At the BEEF-vdW, on RPBE's structures level, the (10-14) facet of ZrTaC2 (space group R-3m, No. 166) shows an adsorption energy ΔE_ads of CO calculated with the BEEF-vdW functional of -0.65 eV. At the r²SCAN level, the (010) surface of Ti3AuAl2 (space group Cmmm) (17.6 Å film) shows a specific surface energy of 1.93 J/m2. At the r²SCAN level, Pt8Si3 (space group Pm-3m, No. 221) shows a total magnetic moment per atom of 0.00 μB/atom. At the r²SCAN+rVV10 level, CuMnIn2Te4 (space group I-42m, No. 121) shows a total magnetic moment per atom of 0.53 μB/atom. At the r²SCAN level, B2 zirconium cobalt (space group Pm-3m, No. 221) shows an average phonon frequency of the Zr atoms of 163 cm-1 and an average phonon frequency of the Co atoms of 161 cm-1. At the r²SCAN with HSE06 band edges level, a Si atom occupying a Ga lattice site (SiGa) in Na2Ga2GeO6 (space group C2/m, No. 12) (remark: further charges may be stable) shows an unpaired electron count at charge +1 of 0.00 and an unpaired electron count at charge 0 of 1. At the r²SCAN level, CaMgZn2Al (space group I-4m2) shows an average partial charge on calcium by Bader partitioning of 1.39 e, an average partial charge on magnesium by Bader partitioning of 1.43 e, an average partial charge on zinc by Bader partitioning of -1.40 e and an average partial charge on aluminum by Bader partitioning of -0.02 e. At the r²SCAN+rVV10 level, hexagonal Si3N4 (10-10) on top of BaSe3 (101) shows a work of separation of 1.62 J/m2, a minimum distance across the interface d_min of 1.84 Å and an interfacial dipole shift of 2.16 eV. At the r²SCAN level, LaRu2Ga2B (space group P4/mmm, No. 123) shows a zz component of the La electric-field-gradient tensor in its principal axis system of -14.7 ×10²¹ V/m², an asymmetry parameter of the electric field gradient at La of 0.00, a magnitude of C_Q(La) of 73.3 MHz, a highest NQR transition frequency for La of 15.7 MHz, a zz component of the Ru electric-field-gradient tensor in its principal axis system of -7.15 ×10²¹ V/m² and an asymmetry parameter of the electric field gradient at Ru of 0.11. At the r²SCAN level, BaTiO3 (BTO) (space group P6_3/mmc, No. 194) shows an avg. Bader vol. (Ba) of 22.0 Å^3, an avg. Bader vol. (Ti) of 6.8 Å^3 and an avg. Bader vol. (O) of 13.1 Å^3. At the r²SCAN+rVV10 with HSE06 band edges level, I4/mmm MoSi2(001) on R3m InGaZnO4(11-20) (remark: this method failed a lab check: a barrier's change between two metals on one substrate) shows a Schottky barrier Φ_n of -0.24 eV and a Schottky barrier Φ_p of 3.22 eV. According to r²SCAN, TaCr5 (space group Cmmm, No. 65) has an E_f of 0.27 eV atom⁻¹. At the WC level, Fe2Si (diiron silicide) (space group P-3m1, No. 164) (+1.6% [0001] uniaxial strain) shows a computed electronic band gap of 0.00 eV. At the r²SCAN level, Hf2RuRh (space group Pmma, No. 51) shows a Hf 5d orbital occupancy per atom of 2.9, a Hf 5d-band center vs. E_F (occupied states) of -3.36 eV, a Ru 4d orbital occupancy per atom of 7.4, a Ru 4d-band center vs. E_F (occupied states) of -3.11 eV, a Rh 4d orbital occupancy per atom of 8.3 and a Rh 4d-band center vs. E_F (occupied states) of -3.56 eV. According to r²SCAN, crystalline MoScN2 on a-Al2O3, interfacial oxygen 2 nm⁻² (remark: a learned potential made the glass; this method failed its lab check) has a WF_eff of 5.046 eV. According to r²SCAN, the (101) facet of Nb3Au2 (space group I4/mmm, No. 139) (top layer half a plane of Au, then Nb and Au) has a work function of 3.88 eV. According to r²SCAN+rVV10 and r²SCAN, hexagonal sodium antimonide has an effective LO phonon energy ħω_LO of 19 meV. According to r²SCAN, MgCrB4 (space group I-4m2, No. 119) has a resistivity × MFP, worst axis of 87.0 ×10⁻¹⁶ Ω m². At the r²SCAN level, CaLaGe3 (space group Cmcm, No. 63) shows a ħω_p (intraband, unscreened) of 2.98 eV, a lowest unscreened intraband plasma energy over electric-field directions of 2.18 eV, a lowest bulk plasmon energy of 13.60 eV, a −ε_1/ε_2 at 633 nm of 0.20, a total solar absorptance of an opaque surface of 48 % and a visible light transmittance of a 10 nm film of 33 %. At the r²SCAN level, Hf2V3Ir (space group R-3m, No. 166) shows a plasma frequency ω_p of 3.1 eV, an rms Fermi velocity √⟨v_F²⟩ of 0.40 ×10⁶ m/s, a logarithmic moment ω_ln of the Eliashberg function of 23 meV, an Allen–Dynes root-mean-square phonon frequency ω_2 of 26 meV, an EPC constant λ × second moment of the phonon energy ⟨ω²⟩ of 110 meV² and a median phonon energy weighted by α²F(ω)/ω of 28 meV. According to r²SCAN+rVV10 shifted to the HSE06 gap, Tl2Sc2ZrSe6 (space group C2/m, No. 12) has a computed absorption onset relative to the band gap of 0.84 eV, a direct absorption onset at α = 10 μm⁻¹ of 2.49 eV, a direct absorption coefficient at 589 nm of 0.38 per μm and an ideal solar conversion efficiency of a 0.5 micron thick PV cell without phonon-assisted absorption of 10.9 %. At the r²SCAN level, RuIrGaSi (space group F-43m) shows a C11 of 467 GPa, a C12 of 159 GPa and a C44 of 66.0 GPa. At the band alignment in G0W0 (on r²SCAN's bands) level, the (01-11) facet of Y2O2Se (yttrium oxyselenide) (space group P-3m1, No. 164) shows an IP (G0W0, most stable surface) of 6.19 eV and an EA (G0W0, most stable surface) of 2.26 eV. At the PET-OMat-S (machine-learned potential) level, CoNi2Zn (space group P4/mmm, No. 123) shows a G_Hill of 76.91 GPa, a Young's modulus E in the Hill approximation of 201.0 GPa, an elastic constant C11 of 290.1 GPa, an elastic constant C12 of 80.38 GPa, an elastic constant C13 of 148.7 GPa and an elastic constant C33 of 225.1 GPa. According to HSE, Tb2CuGe4O12 (space group P-1, No. 2) (remark: 4f moments left out) has a largest absolute integrated magnetization in any Cu atomic sphere of 0.77 μ_B. According to r²SCAN+U, MgNi(TeO3)2 (space group C2/c, No. 15) has an electron effective mass at 10° from [101] of 2.0 m_e, an electron effective mass at 25° from [10−1] of 2.4 m_e and an electron effective mass along b of 4.2 m_e. At the the Boltzmann equation for a metal (on r²SCAN's electron-phonon coupling, with PBEsol's spin-orbit correction) level, Y2PPo (space group R-3m, No. 166) shows a conduction-electron mean free path at 300 K calculated with r2SCAN plus any correction for spin-orbit interaction of 6.7 nm, a resistivity due to electron-phonon scattering at 300 K of 33.69 μΩ-cm, an electrical resistivity of a square nanowire 8 nm wide at 300 K (r2SCAN, with any SOC correction) of 42.1 μΩ-cm, an electron transport relaxation time τ_tr at 300 K (Drude model, r2SCAN, incl. any SOC correction) of 11.4 fs, a ρ_max/ρ_min over directions (r2SCAN, SOC-corrected where applicable) of 3.90 and a ρ_ph(300 K) along the best-conducting direction (r2SCAN, SOC-corrected where applicable) of 25.34 μΩ-cm. At the r²SCAN+rVV10 level, ZnGaSnSb3 (space group Imm2, No. 44) shows a rigidity modulus of 28.3 GPa, a modulus of elasticity of 71.6 GPa, a Poisson's ratio σ of 0.27, a volumetric mass density of 5.66 g/cm3, a bulk modulus (K) of 51.3 GPa and a universal anisotropic index of 0.50. At the r²SCAN+rVV10 level, C22H18Cl2N2Pd (space group P-1, No. 2) shows a bulk modulus divided by modulus of rigidity of 2.42, a v_l of 3.14 km s⁻¹, a S-wave velocity V_S of 1.62 km s⁻¹, an average sound velocity of 1.81 km s⁻¹, a Debye temperature of 246 K and a minimum phonon thermal conductivity of 0.74 W/m-K. According to r²SCAN+U and HSE06, FeV3(PO4)6 (space group R3, No. 146) (remark: signs depend on the cell's orientation) has an e11 of -0.12 C m⁻², an e14 of 0.27 C m⁻², an e15 of 0.28 C m⁻², an e22 of 0.23 C m⁻², an e31 of 0.29 C m⁻² and an e33 of 0.02 C m⁻². According to r²SCAN+U, SrCu3O4 (space group Pm-3n, No. 223) has a magnitude of C_Q(Cu) of 24.2 MHz, a highest NQR transition frequency for Cu of 12.1 MHz, a zz component of the O electric-field-gradient tensor in its principal axis system of -12.2 ×10²¹ V/m², an asymmetry parameter of the electric field gradient at O of 0.12, a magnitude of C_Q(O) of 7.54 MHz and a highest NQR transition frequency for O of 2.25 MHz. According to r²SCAN+rVV10 shifted to the HSE06 gap, Ca2P2Se6 (space group R-3, No. 148) has a direct absorption onset at α = 1 μm⁻¹ of 3.39 eV, a computed absorption onset relative to the band gap of 0.13 eV, a direct absorption onset at α = 10 μm⁻¹ of 3.82 eV, a direct absorption coefficient at 589 nm of 0.00 per μm and an ideal solar conversion efficiency of a 0.5 micron thick PV cell without phonon-assisted absorption of 1.9 %.